Compound, Space group, Case, Functional, Remark, Result
Ni5Ga3, Pbam, -, DFT (r2SCAN), -, Im ε_inter at ħω = 3 eV 7.8; Im ε_inter at ħω = 5 eV 11
BaMgOPo, No. 186, +1% biaxial strain in the (0001) plane, DFT (PBEsol), -, wavenumber of the lowest-lying optical phonon at the Brillouin zone centre (negative if imaginary) 38.81 1/cm
Fe3O2F4, No. 6, -, r²SCAN+U, -, average Bader charge of Fe 1.86 e; average Bader charge of O -1.20 e; average Bader charge of F -0.79 e
amorphous O0.6La0.2Al0.2, -, "point defect Ag_i, mean over sites", hybrid DFT (HSE06), this method failed its lab check; a learned potential made the glass, (+1/+2) thermodynamic transition level above the valence band edge 0.85 eV; (+1/+2) thermodynamic transition level below the conduction band edge 4.41 eV; (0/+1) thermodynamic transition level above the valence band edge 4.10 eV; (0/+1) thermodynamic transition level below the conduction band edge 1.17 eV
Rb5ErMo4O16, No. 13, -, DFT (r2SCAN), -, effective hole mass parallel to b 8.6 mₑ; hole mass 2° off the c-axis 10 mₑ
MgInCrO4, No. 91, -, r²SCAN+U, -, vibrational Helmholtz energy A_vib at 50 K 70 meV per atom; vibrational Helmholtz energy A_vib at 100 K 70 meV per atom; vibrational Helmholtz energy A_vib at 200 K 63 meV per atom; vibrational Helmholtz energy A_vib at 298 K 50 meV per atom; vibrational Helmholtz energy A_vib at 600 K -27 meV per atom; vibrational Helmholtz energy A_vib at 1000 K -183 meV per atom
Cs3HICl, No. 11, -, r²SCAN+rVV10, -, average Bader charge of Cs 0.81 e; average Bader charge of H -0.74 e; average Bader charge of I -0.81 e; average Bader charge of Cl -0.86 e
rh-In2O3, -, -, a fit to the RPA's screening (on r²SCAN's bands), -, screening parameter μ 1.42 Å⁻¹
wurtzite InAs, No. 186, point defect Ni_In, r²SCAN+rVV10 with HSE06 band edges, -, (-1/0) thermodynamic transition level above the valence band edge 0.26 eV; (-1/0) thermodynamic transition level below the conduction band edge 0.21 eV
Sc2MgPt3, P4/mmm, -, DFT (r2SCAN), -, elastic modulus c11 169 GPa; elastic modulus c12 129 GPa; elastic modulus c13 126 GPa; elastic modulus c33 162 GPa; elastic modulus c44 59.0 GPa; elastic modulus c66 69.1 GPa
Ti2CN, No. 166, -, DFT (r2SCAN), -, maximum ρλ over the transport axes 8.93 ×10⁻¹⁶ Ω m²
diamond cubic Si, -, Te_Si-As_Si complex, hybrid DFT (HSE06), shallow levels aren't counted, highest stable charge state q_max 2 e; lowest stable q 1 e